DFT results

optB86b-vdW gives BiI3-type erbium triiodide a volume of the unit cell (hexagonal axes) of 980.2 Å³ and a number of atoms in the cell of 24.
vdW-DF3-opt2 gives LaCuOSe (lanthanum copper oxyselenide) (No. 129) a volume of the conventional unit cell (8 atoms) of 142.4 Å³.
r²SCAN gives CaF2 (calcium difluoride) (No. 26) a cell volume V (6 atoms) of 85.06 Å³.
r²SCAN predicts that PbAs2O6 (No. 162) has a conventional cell volume (9 atoms) of 114.5 Å³.
r2SCAN+rVV10 predicts that C3N3Cl3 (C2/c) has a cell volume V (36 atoms) of 597.6 Å³.
r²SCAN gives Na5LiB6O12 (C2) a unit cell volume (48 atoms) of 502.6 Å³.
r²SCAN gives MgIr2Ga2 (No. 127) a cell volume V of 152.8 Å³, a number of atoms in the cell of 10 and a volume per atom of 15.28 Å³.
PBE+D3 gives HgTe (mercury(II) telluride) (No. 216) a cell volume V of 288.8 Å³ and a number of formula units Z of 4.
r2SCAN+rVV10 gives ZrCoNi2P (No. 59) a cell volume V of 259.4 Å³, a number of atoms in the cell of 20 and a volume per atom of 12.97 Å³.
EAM (force field) predicts that Fe2PtPd (No. 123) has a conventional cell volume of 52.25 Å³ and a number of atoms in the cell of 4.
LDA predicts that Mo2TiS6 (No. 12) has a unit cell volume of 301.1 Å³ and a number of atoms in the cell of 18.
TM predicts that CsK2As (No. 225) has a unit cell volume (16 atoms) of 549.7 Å³.
r²SCAN gives WCuAl (No. 129) a unit cell volume (6 atoms) of 85.05 Å³.
r2SCAN+rVV10 predicts that CdSnBr4 (No. 12) has a cell volume (12 atoms) of 376.6 Å³.
GGA-PBE gives Ge6S5Se (No. 164) a unit-cell volume of 244.8 Å³, a number of atoms in the cell of 12 and a volume per atom of 20.40 Å³.
GGA-PBEsol gives rutile tin(IV) oxide a unit cell volume of 73.13 Å³, a number of formula units Z of 2 and a volume per atom of 12.19 Å³.